Computed values

cubic TiPdNiAl (#216) | DFT (r2SCAN) | unit cell volume 221.0 Å³ | number of atoms in the cell 16 | volume per atom 13.81 Å³
ZrRh2Ga (Fm-3m) | DFT-PBEsol | volume of the conventional unit cell (Z = 4) 244.6 Å³ | volume per atom 15.29 Å³